formula, space group, method, result
Ti₅S₂, "C2/c, no. 15", DFT (r2SCAN), mean Bader charge (Ti) 0.75 e; mean Bader charge (S) -1.88 e
Nb3NiAl2N, Fd-3m, DFT (r2SCAN), mean Bader charge (Nb) 0.88 e; mean Bader charge (Ni) -2.43 e; mean Bader charge (Al) 0.79 e; mean Bader charge (N) -1.77 e
Ta₄Sr₃O₁₂F₂, "R3̄m, no. 166", DFT (r2SCAN), mean Bader charge (Sr) 1.67 e; mean Bader charge (Ta) 3.06 e; mean Bader charge (O) -1.30 e; mean Bader charge (F) -0.83 e
Rh₂Ta, "C2/m, no. 12", DFT (r2SCAN), mean Bader charge (Ta) 1.50 e; mean Bader charge (Rh) -0.75 e
cubic strontium titanate, -, DFT (r2SCAN), mean Bader charge (Sr) 1.63 e; mean Bader charge (Ti) 2.34 e; mean Bader charge (O) -1.32 e
HfPu₃Na₄S₈, "R3̄m, no. 166", DFT (r2SCAN), mean Bader charge (Na) 0.87 e; mean Bader charge (Pu) 1.71 e; mean Bader charge (Hf) 2.23 e; mean Bader charge (S) -1.35 e
CuGe, "P6₃/mmc, no. 194", DFT (r2SCAN), mean Bader charge (Cu) -0.08 e; mean Bader charge (Ge) 0.08 e
AuPtLaSi₂, "P4/nmm, no. 129", DFT (r2SCAN), mean Bader charge (La) 1.62 e; mean Bader charge (Pt) -1.92 e; mean Bader charge (Au) -0.86 e; mean Bader charge (Si) 0.58 e
Gd4GeO8, Pnma, DFT (r2SCAN), mean Bader charge (Gd) 2.15 e; mean Bader charge (Ge) 2.38 e; mean Bader charge (O) -1.37 e
PbAm2O2, I4/mmm, DFT (r2SCAN), mean Bader charge (Pb) -0.88 e; mean Bader charge (Am) 1.74 e; mean Bader charge (O) -1.30 e
Ac₂SrSe₄, "I4̄2d, no. 122", r2SCAN+rVV10, mean Bader charge (Sr) 1.51 e; mean Bader charge (Ac) 1.99 e; mean Bader charge (Se) -1.37 e
InLaSr₂Se₅, "Cmc2₁, no. 36", r2SCAN+rVV10, mean Bader charge (Sr) 1.54 e; mean Bader charge (La) 1.81 e; mean Bader charge (In) 1.09 e; mean Bader charge (Se) -1.20 e
PtIrHfMg, "I4̄m2, no. 119", DFT (r2SCAN), mean Bader charge (Mg) 1.61 e; mean Bader charge (Hf) 1.82 e; mean Bader charge (Ir) -1.75 e; mean Bader charge (Pt) -1.68 e
Pt₄Ni₃Sb, "I4/mmm, no. 139", DFT (r2SCAN), mean Bader charge (Ni) 0.38 e; mean Bader charge (Pt) -0.50 e; mean Bader charge (Sb) 0.87 e
CrMn₇La₂Ca₆O₂₄, "P1̄, no. 2", r2SCAN+U, mean Bader charge (Ca) 1.61 e; mean Bader charge (La) 2.15 e; mean Bader charge (Mn) 1.98 e; mean Bader charge (Cr) 1.88 e; mean Bader charge (O) -1.24 e
Ru₃Ti₂Zr, "P4/mmm, no. 123", DFT (r2SCAN), mean Bader charge (Zr) 1.51 e; mean Bader charge (Ti) 1.45 e; mean Bader charge (Ru) -1.47 e
VIrO₅, "C2/c, no. 15", DFT (r2SCAN), mean Bader charge (Ir) 2.26 e; mean Bader charge (V) 2.27 e; mean Bader charge (O) -0.91 e